Simulation summary

Q: What does r2SCAN+D4, from the Fermi surface give for tetragonal Ir1 La1 Zr1 (space group P4/nmm)?
A: The mean intraband plasma frequency is 4.52 eV.

Q: What does r2SCAN+rVV10, from the Fermi surface give for cubic Mo3 Nb1 (space group Fm-3m)?
A: The mean intraband plasma frequency is 7.61 eV.